DFT results

HfRhGa [Pnma, #62] was studied in r2SCAN, where its conventional cell volume (Z = 4) equals 200.2 Å³ and its volume per atom equals 16.68 Å³.

Ni7Pd3 [C2/m, #12] was studied in r2SCAN, where its conventional cell volume equals 240.0 Å³, its number of formula units Z equals 2 and its volume per atom equals 12.00 Å³.

TiN [P63/mmc, #194] was studied in r2SCAN, where its conventional cell volume (Z = 2) equals 38.09 Å³.

Cs-I was studied in r2SCAN, where its conventional cell volume (2 atoms) equals 245.2 Å³.

Within r2SCAN+rVV10, ThPtPb [P-62m, #189] is found to have a conventional cell volume of 218.4 Å³ and a number of atoms in the cell of 9.

Within PBE, SrPt2Ge2 [I4/mmm] is found to have a conventional cell volume (10 atoms) of 206.7 Å³.

Within r2SCAN, La6UO12 [R-3, #148] is found to have a conventional cell volume (hexagonal axes, Z = 3) of 950.2 Å³.

Within r2SCAN, La2Zn4Al3Sn [P-4m2, #115] is found to have a conventional cell volume of 206.8 Å³ and a number of atoms in the cell of 10.

Rb2NiP2 [I4/mmm, #139] was studied in r2SCAN, where its conventional cell volume equals 1375 Å³ and its number of formula units Z equals 8.

Within PBEsol, CsVCl6 [C2/m, #12] is found to have a conventional cell volume of 471.9 Å³, a number of atoms in the cell of 16 and a volume per atom of 29.50 Å³.

Li24CrNb7O32 [Cm] was studied in r2SCAN, where its conventional cell volume (Z = 2) equals 1169 Å³.

InAlP2 [P41212, #92] was studied in r2SCAN+rVV10, where its conventional cell volume equals 381.8 Å³ and its number of atoms in the cell equals 16.

FrH [Pm-3m] was studied in r2SCAN+rVV10, where its conventional cell volume equals 58.58 Å³ and its number of formula units Z equals 1.

TaNbC2 [R-3m, #166] was studied in PET-OMat-S (machine-learned potential), where its conventional cell volume (hexagonal axes) equals 136.0 Å³ and its number of atoms in the cell equals 12.

Within SevenNet-l3i5 (machine-learned potential), monoclinic KO3Cl is found to have a conventional cell volume (Z = 2) of 186.7 Å³.

MgCdZnTe3 [P3m1, #156] was studied in MACE-MPA-0 (machine-learned potential), where its conventional cell volume (6 atoms) equals 202.5 Å³.

Within r2SCAN, BaIn2P2 [R-3m] is found to have a conventional cell volume (hexagonal axes, Z = 3) of 422.3 Å³.

Within r2SCAN, NaMgHf2AuB5 [P-3m1, #164] is found to have a conventional cell volume of 252.8 Å³, a number of formula units Z of 2 and a volume per atom of 12.64 Å³.

Ca2MgPt4Ge3 [P-4m2, #115] was studied in PET-OMat-S (machine-learned potential), where its conventional cell volume (Z = 1) equals 192.7 Å³.

Within r2SCAN+rVV10, Na3Sr3AlP4 [P63mc, #186] is found to have a conventional cell volume (22 atoms) of 557.3 Å³.

CuAl5 [P-62m, #189] was studied in HSE06, where its conventional cell volume equals 93.63 Å³ and its number of atoms in the cell equals 6.

Within PET-OMat-S (machine-learned potential), CdSi2 [P-3m1, #164] is found to have a conventional cell volume of 61.08 Å³, a number of atoms in the cell of 3 and a volume per atom of 20.36 Å³.

Within HSE12s, Mg5RhAg [P4/mmm, #123] is found to have a conventional cell volume of 138.9 Å³ and a number of formula units Z of 1.

Within r2SCAN, MgTi2Se3 [P63/mmc, #194] is found to have a conventional cell volume of 234.1 Å³ and a number of atoms in the cell of 12.

Within r2SCAN+rVV10, Ho2CuSb4 [Pccm, #49] is found to have a conventional cell volume (Z = 2) of 342.2 Å³.

Fe2Co3Ni3 [P4mm, #99] was studied in EAM (force field), where its conventional cell volume (8 atoms) equals 89.41 Å³ and its volume per atom equals 11.18 Å³.

Within HSE06, beta-Ga2Se3 [Cc] is found to have a conventional cell volume (Z = 4) of 509.8 Å³.

Within r2SCAN, NaScO2 [C2/c, #15] is found to have a conventional cell volume of 362.9 Å³, a number of atoms in the cell of 32 and a volume per atom of 11.34 Å³.

Cs2PtIClBr2 [Pm, #6] was studied in PBEsol, where its conventional cell volume equals 284.6 Å³ and its number of formula units Z equals 1.

Within RPBE, InAlNSb [Pmm2, #25] is found to have a conventional cell volume of 87.83 Å³ and a number of formula units Z of 1.

Within PET-OMat-S (machine-learned potential), ThAl4C4 [I4/m, #87] is found to have a conventional cell volume of 228.1 Å³ and a number of formula units Z of 2.

Within PET-MAD-S 1.6 (machine-learned potential), InAl2N3 [Cm, #8] is found to have a conventional cell volume (24 atoms) of 286.7 Å³ and a volume per atom of 11.95 Å³.